Simulation summary

KSb₂F₁₁ (No. 2)
functional: r2SCAN
unit-cell volume: 203.7 Å³
number of formula units Z: 1

Cu₄CaCdSi₂Te₈ (No. 38)
functional: HSE06
unit-cell volume (32 atoms): 932.0 Å³

PbMg₂I₃Br₃ (No. 6)
functional: PET-OMat-S+D3(BJ) (machine-learned potential)
unit cell volume (Z = 2): 587.1 Å³

Hf₂PdPtGeSi (No. 25)
functional: PBEsol
unit cell volume: 111.6 Å³
number of atoms in the cell: 6
volume per atom: 18.60 Å³

YNb₂Ni₂ (No. 139)
functional: r2SCAN
unit cell volume (10 atoms): 178.3 Å³

InGa3Sb4 (P-4m2)
functional: r2SCAN
unit cell volume: 242.8 Å³
number of atoms in the cell: 8

TiMo₃S₂Se₆ (No. 156)
functional: rVV10
unit cell volume: 250.9 Å³
number of formula units Z: 1

FeNi₂Se₄ (No. 12)
functional: PBEsol
remark: doubtful: it relaxed to a cell whose proportions differ from the given one's by over 8%
conventional cell volume: 218.6 Å³
number of atoms in the cell: 14
volume per atom: 15.61 Å³